Simulation summary

crystal  space group  theory  bulk modulus K [GPa]
ZrSn<sub>2</sub>S<sub>6</sub>  P-31m  r2SCAN+rVV10  33
Ba3SnS4  Pmm2  PET-OMAD-S (machine-learned potential)  42